Calculations on InAlSeS2 (Cmc21) with r2SCAN yield a density ρ of 3.90 g/cm3, a decomposition energy (negative if stable) of 28 meV/atom and a cohesive energy of 3.84 eV/atom.
With r2SCAN, we obtain for CaNi<sub>3</sub>PdB (P6/mmm) (remark: metallic, and in good metals electrons carry most of the heat) a K/G of 2.31, a speed of longitudinal sound waves of 5.70 km/s, a transverse sound velocity of 2.99 km/s, a mean sound velocity v<sub>m</sub> of 3.34 km/s, a T<sub>Debye</sub> of 423 K and a minimum lattice thermal conductivity of 1.2 W m-1 K-1.
With r²SCAN+U+rVV10 shifted to the HSE06 gap, we obtain for InVI<sub>2</sub>F (P4/mmm) a RI (long-wavelength limit) of 2.50, an ion-clamped dielectric constant of 6.27, a refractive index at 589 nm of 2.81, a long-wavelength birefringence of 0.122, a birefringence at a wavelength of 589 nm of 0.089 and a direct-transition absorption onset at α = 1 × 10⁴ cm⁻¹ of 1.98 eV.
With r²SCAN+rVV10, we obtain for Na<sub>6</sub>CaPdSc<sub>2</sub>O<sub>8</sub> (P-1) a formation energy from the elements of -2.33 eV/atom.